Computed values

Crystal, Symmetry, Method, Remark, Result
SiB2N3, Imm2, DFT (r2SCAN), -, magnetic moment 0.00 μB per formula unit
SnPbBe22Cu20Ni4, Amm2, DFT (r2SCAN), -, net magnetic moment 0.70 μB/formula unit
MnAs, P63/mmc, DFT (PBEsol), -, net moment per formula unit 2.52 μB
InCdMgAgTe4, I-4, r2SCAN+rVV10, -, magnetic moment 0.00 μB/formula unit
MnLi2F4, Pmmn, r2SCAN+U, -, total spin moment 0.00 μB/formula unit
MoSe2, Pa-3, hybrid DFT (HSE06), another spin order may be lower, net moment per formula unit 2.02 μB
TiSc2O5, C2/m, r2SCAN+U, -, magnetic moment 0.00 μB/formula unit
MnRhAs, P-62m, WC, other calculations of this phase find no net moment, net moment 3.30 μB/formula unit
Mo7Cu16O32Te, I222, r2SCANh, -, magnetic moment 0.00 μB/formula unit
Mg5TeSe4, R3m, HSE06+D3, -, total spin moment per formula unit 0.00 μB
UHgK2I6, R3, r2SCAN+U, -, magnetic moment per formula unit 2.0 μB
CoY2Se, Cmcm, DFT (r2SCAN), -, net moment 0.00 μB per formula unit
Ni3MnSc2, Cmmm, WC, another spin order may be lower, net magnetic moment 3.94 μB per formula unit
In2NaRbTe4, P4/mcc, r2SCAN+rVV10, -, magnetic moment 0.00 μB per formula unit
GeF2, I-4, r2SCAN+rVV10, -, total spin moment per formula unit 0.00 μB
WLaN3, R3c, DFT (PBE), -, total magnetic moment 0.00 μB/formula unit